First-principles data

[DFT (r2SCAN)] HfMnFe4 (F-43m, #216): density of states at the Fermi level with spin-orbit coupling = 0.61 per eV per atom, cohesive energy per atom with spin-orbit coupling (SOC) = 4.74 eV/atom
[hybrid DFT (HSE06)] NaFeH3 (P63/mmc, #194), spins 90° spiral: maximum atom-resolved spin moment = 0.001 μ_B
[DFT (r2SCAN)] alpha-Si3N4, at 600 K: ω at 50% κph accumulation = 127 1/cm, ω at 90% κph accumulation = 297 1/cm
[DFT (r2SCAN)] rutile SnO2, H–vacancy complex (H_i–Vac_Sn) (remark: the host may rearrange around v_Sn–H_i(0); v_Sn–H_i can rearrange into a lower defect; the host may rearrange around v_Sn(-1); v_Sn can rearrange into a lower defect): Eb (positive = bound) for (Vac_Sn-H_i)^{0} formed from Vac_Sn^{-} + H_i^{+} = 2.34 eV
[DFT (r2SCAN)] GaHf3N2 (P63/mmc, #194): bulk modulus K = 197 GPa
[WC] La2ZnSb4 (P-4m2): D(E) averaged from about 0.2 eV below to about 0.2 eV above EF = 0.387 states/eV per atom
[DFT (r2SCAN)] Tl2ScInO6 (R3): In quadrupolar coupling constant CQ (absolute value) = 37.8 MHz, highest In NQR frequency = 6.30 MHz
[r²SCAN+rVV10] GaAlSbAs (R3m), at 300 K: median free path ℓ of the phonons that carry heat = 170 nm, κ-weighted median phonon speed = 2.5 km/s, median lifetime of heat-carrying phonons = 69 ps
[DFT (r2SCAN)] V5Mo3 (Cmmm, #65): absorption cross section per unit volume of a small sphere in water from 400 to 700 nm = 10 μm²/μm³, absorption cross section per unit volume of a small sphere in water from 700 to 1350 nm = 4.0 μm²/μm³
[hybrid DFT (HSE06)] NpBrCl2 (Cc, #9): calculated VBM–CBM gap = 3.13 eV
[r²SCAN+rVV10] CdPaCl6 (R-3): zz component of the Cd electric-field-gradient tensor in its principal axis system = -0.189 ×10²¹ V/m², ηQ(Cd) = 0.00, zz component of the Cl electric-field-gradient tensor in its principal axis system = 8.11 ×10²¹ V/m², ηQ(Cl) = 0.36, Cl quadrupolar coupling constant CQ (absolute value) = 16.0 MHz, highest Cl NQR frequency = 8.18 MHz
[DFT (r2SCAN)] huntite-type ErAl3(BO3)4: bulk modulus K = 208 GPa